Computed values

- C12H22Br2MgN10O6 (space group P-1): r2SCAN+rVV10 1s orbital population per H atom (occupied states) 0.5, hydrogen 1s band centre (filled states only, valence band top at zero) -6.44 eV, 4p orbital population per Br atom (occupied states) 5.7, bromine 4p band centre (filled states only, valence band top at zero) -0.45 eV
- Ni8RuS8 (space group Fm-3m): r²SCAN 3d orbital population per Ni atom (occupied states) 8.8, occupied Ni 3d band center relative to the Fermi level -2.59 eV, 4d orbital population per Ru atom (occupied states) 7.0, occupied Ru 4d band center relative to the Fermi level -3.10 eV, 3p orbital population per S atom (occupied states) 4.5, occupied S 3p band center relative to the Fermi level -5.48 eV